* Y6ZnSe2S3 (space group #12): DFT (r2SCAN) plasma frequency 3.20 eV, rms Fermi velocity 5.12 ×10⁵ m/s, resistivity times mean free path 25.4 ×10⁻¹⁶ Ω m², lowest plasma frequency 3.18 eV, highest plasma frequency 3.23 eV, resistivity times mean free path along best axis 24.9 ×10⁻¹⁶ Ω m²
* Si2ON2 (space group Cmc21), Mg on Si's site: hybrid DFT (HSE06) transition level above valence band (+2/0) 0.54 eV, transition level below conduction band (+2/0) 6.05 eV, transition level above valence band (0/-1) 1.20 eV, transition level below conduction band (0/-1) 5.39 eV, transition level above valence band (-1/-2) 1.86 eV, transition level below conduction band (-1/-2) 4.73 eV
* CdB2SiO6 (space group #148): DFT (PBEsol) volume 9.1 Å³/atom
* Sc8RuGa2 (space group #12): DFT (r2SCAN) quadrupole coupling size (Ga) 11.1 MHz, highest NQR line (Ga) 6.10 MHz